DFT results

Q: What does r2SCAN with HSE06 band edges give for C-site Al (Al_C) in Cs₂PtC₂ [P3̄m1]?
A: The emission width at 300 K (hole capture at charge -1) is 0.32 eV.

Task: estimate the r2SCAN+rVV10 with HSE06 band edges result for Al-site Mg (Mg_Al) in AlPS₄ [P4̄2c].
Answer: emission width at 300 K (electron capture at charge 0) 0.47 eV

Task: estimate the r2SCAN with HSE06 band edges result for Be on Ge's site in ZnBeGe2N4 [I-4] (site 2b at 0 0 0.5).
Answer: emission width at 300 K (electron capture at charge -1) 0.47 eV

Q: What does r2SCAN with HSE06 band edges give for Zn-site Al (Al_Zn) in La₂ZnPtO₆ [P2₁/c]?
A: The emission width at 300 K (hole capture at charge 0) is 0.59 eV.